With r2SCAN, we obtain for Co$_3$Sc$_2$Si (R$\bar{3}$m, rhombohedral) a DOS at the Fermi level of 0.53 per eV per atom.

With r2SCAN, we obtain for AuLaPdSn$_2$ (P2$_1$/m, monoclinic) a DOS at the Fermi level of 0.44 per eV per atom.